Zr2Pt2GaBi (space group I-42d) / PET-OMat-S (machine-learned potential) / unit cell volume 520.5 Å³ / number of formula units Z 4
NeTl2Ca3O4 (space group P-3m1) / r²SCAN / unit cell volume (10 atoms) 183.2 Å³ / volume per atom 18.32 Å³
BeCN2 (space group Cm) / r2SCAN+rVV10 / unit cell volume (Z = 4) 145.8 Å³
TaCrMo2P4 (space group Pmm2) / PET-OMat-S (machine-learned potential) / unit cell volume (8 atoms) 114.6 Å³
BeNi (space group Pm-3m) / MS2 / unit cell volume 17.14 Å³ / number of formula units Z 1
Y8C2SeS3 (space group C2/m) / PET-OMAD-S (machine-learned potential) / unit cell volume 631.0 Å³ / number of formula units Z 2
W2Ge (space group P-3m1) / SevenNet-0 (machine-learned potential) / unit cell volume 47.64 Å³ / number of formula units Z 1
In2SbP (space group I-42d) / r2SCAN+rVV10 / unit cell volume 474.9 Å³ / number of formula units Z 4
YZrSiS2 (space group P4/nmm) / r²SCAN / unit cell volume 199.3 Å³ / number of atoms in the cell 10 / volume per atom 19.93 Å³
CaTl2Te4 (space group Cccm) / DFT-LDA / unit cell volume 921.3 Å³ / number of formula units Z 4 / volume per atom 32.90 Å³
Sc3Se2S2 (space group C2/m) / GGA-PBEsol / unit cell volume (14 atoms) 285.7 Å³
RuCu3 (space group Pmmm) / PET-OMat-S (machine-learned potential) / unit cell volume 49.96 Å³ / number of formula units Z 1